First-principles data

At the DFT-r2SCAN level, CaCu2AlS4 (I-42m) shows a zz component of the Ca electric-field-gradient tensor in its principal axis system of 0.39 ×10²¹ V/m², an asymmetry parameter of the electric field gradient at Ca of 0.00, a magnitude of e²qQ/h at the Ca site of 0.380 MHz, a highest ν_NQR(Ca) of 0.081 MHz, a zz component of the Cu electric-field-gradient tensor in its principal axis system of 2.03 ×10²¹ V/m² and an asymmetry parameter of the electric field gradient at Cu of 0.00.
According to r²SCAN+rVV10, In2BaTe2Se2 (Cccm, #66) has a zz component of the Ba electric-field-gradient tensor in its principal axis system of 3.86 ×10²¹ V/m², an asymmetry parameter of the electric field gradient at Ba of 0.26, a magnitude of e²qQ/h at the Ba site of 22.0 MHz, a highest ν_NQR(Ba) of 11.1 MHz, a zz component of the In electric-field-gradient tensor in its principal axis system of -5.17 ×10²¹ V/m² and an asymmetry parameter of the electric field gradient at In of 0.29.
At the r²SCAN+rVV10 level, CuP2Se (Pbca, #61) shows a zz component of the Cu electric-field-gradient tensor in its principal axis system of 1.64 ×10²¹ V/m², an asymmetry parameter of the electric field gradient at Cu of 0.87, a magnitude of e²qQ/h at the Cu site of 8.73 MHz, a highest ν_NQR(Cu) of 4.88 MHz, a zz component of the Se electric-field-gradient tensor in its principal axis system of 43.9 ×10²¹ V/m² and an asymmetry parameter of the electric field gradient at Se of 0.07.
At the DFT-r2SCAN level, Co3MnGe2 (P-3m1, #164) shows a zz component of the Mn electric-field-gradient tensor in its principal axis system of -0.01 ×10²¹ V/m².
According to DFT-r2SCAN, Ag2Sr2TeSF2 (P4mm, #99) has a zz component of the Ag electric-field-gradient tensor in its principal axis system of 1.70 ×10²¹ V/m², an asymmetry parameter of the electric field gradient at Ag of 0.61, a zz component of the Te electric-field-gradient tensor in its principal axis system of 22.6 ×10²¹ V/m², an asymmetry parameter of the electric field gradient at Te of 0.00, a zz component of the S electric-field-gradient tensor in its principal axis system of 1.38 ×10²¹ V/m² and an asymmetry parameter of the electric field gradient at S of 0.00.
According to DFT-r2SCAN, InV4C2S (P-6m2, #187) has a zz component of the S electric-field-gradient tensor in its principal axis system of 1.90 ×10²¹ V/m², an asymmetry parameter of the electric field gradient at S of 0.00, a magnitude of e²qQ/h at the S site of 3.19 MHz and a highest ν_NQR(S) of 1.60 MHz.
According to DFT-r2SCAN, MgNiSb (Pnma) has a zz component of the Mg electric-field-gradient tensor in its principal axis system of 1.05 ×10²¹ V/m², an asymmetry parameter of the electric field gradient at Mg of 0.60, a magnitude of e²qQ/h at the Mg site of 5.07 MHz, a highest ν_NQR(Mg) of 1.43 MHz, a zz component of the Ni electric-field-gradient tensor in its principal axis system of 1.64 ×10²¹ V/m² and an asymmetry parameter of the electric field gradient at Ni of 0.55.
At the DFT-r2SCAN level, CuNiHf4As2 (Pm, #6) shows a zz component of the Ni electric-field-gradient tensor in its principal axis system of -4.41 ×10²¹ V/m², an asymmetry parameter of the electric field gradient at Ni of 0.47, a magnitude of e²qQ/h at the Ni site of 17.3 MHz, a highest ν_NQR(Ni) of 8.95 MHz, a zz component of the Cu electric-field-gradient tensor in its principal axis system of -3.63 ×10²¹ V/m² and an asymmetry parameter of the electric field gradient at Cu of 0.81.
According to DFT-r2SCAN, Pt4Pd3W (I4/mmm, #139) has a zz component of the W electric-field-gradient tensor in its principal axis system of -8.01 ×10²¹ V/m² and an asymmetry parameter of the electric field gradient at W of 0.00.
At the r²SCAN+U level, GaFeBi2O6 (Cm, #8) shows a zz component of the Ga electric-field-gradient tensor in its principal axis system of -3.74 ×10²¹ V/m², an asymmetry parameter of the electric field gradient at Ga of 0.92, a magnitude of e²qQ/h at the Ga site of 15.5 MHz and a highest ν_NQR(Ga) of 8.76 MHz.
At the DFT-r2SCAN level, ZnTa2P6O21 (P2_1/c, #14) shows a zz component of the Zn electric-field-gradient tensor in its principal axis system of 2.43 ×10²¹ V/m², an asymmetry parameter of the electric field gradient at Zn of 0.53, a magnitude of e²qQ/h at the Zn site of 7.17 MHz, a highest ν_NQR(Zn) of 2.05 MHz, a zz component of the Ta electric-field-gradient tensor in its principal axis system of -5.19 ×10²¹ V/m² and an asymmetry parameter of the electric field gradient at Ta of 0.77.
At the DFT-r2SCAN level, AgLiS (Fddd, #70) shows a zz component of the Li electric-field-gradient tensor in its principal axis system of 0.073 ×10²¹ V/m², an asymmetry parameter of the electric field gradient at Li of 0.81, a magnitude of e²qQ/h at the Li site of 0.071 MHz, a highest ν_NQR(Li) of 0.039 MHz, a zz component of the Ag electric-field-gradient tensor in its principal axis system of -20.7 ×10²¹ V/m² and an asymmetry parameter of the electric field gradient at Ag of 0.25.